{"formula": "spinel Y2MgTe4", "xc": "DD-RSH-CAM with spin-orbit coupling", "calculated excess of the least direct gap over the band gap by DD-RSH-CAM [eV]": 0.00}
{"formula": "ZrV2O7", "sg": "C2/c", "xc": "DD-RSH-CAM with spin-orbit coupling", "calculated excess of the least direct gap over the band gap by DD-RSH-CAM [eV]": 0.04}